First-principles data

Crystal  Method  Valence offset (film less substrate) [eV]  Conduction offset (film less substrate) [eV]
rhombohedral Al2O3(01-12)/cubic PbTe(110) interface, coincidence cell 3  r2SCAN+rVV10 with HSE06 band edges  -3.11  4.70
B1 LiF(100)/cubic BaSnO3(100) interface  r2SCAN+rVV10 with HSE06 band edges  -2.68  6.58
tetragonal Ba2ZrO4(001)/monoclinic Ga2O3(100) interface  r2SCAN+rVV10 with HSE06 band edges  1.08  1.52
Fm-3m CeO2(111) on I41/a CaMoO4(112)  r2SCAN+rVV10 with HSE06 band edges  0.296  -1.05